We ran rVV10 on triclinic C8H10BrNO in #2 and found that its unit-cell volume is 404.5 Å³ and its number of atoms in the cell is 42.